Task: estimate the r2SCAN+U result for monoclinic Na2CrAsO7C in P21/m, No. 11.
Answer: mean Bader atomic volume of sodium 8.7 Å3, mean Bader atomic volume of chromium 8.1 Å3, mean Bader atomic volume of carbon 3.4 Å3, mean Bader atomic volume of arsenic 7.7 Å3 and mean Bader atomic volume of oxygen 16.3 Å3

Task: estimate the TASK result for monoclinic CdZnCu2Ni2Y2 in Pc, No. 7 (2/2 SL).
Answer: DOS within ~0.4 eV of E_F 0.515 states/eV per atom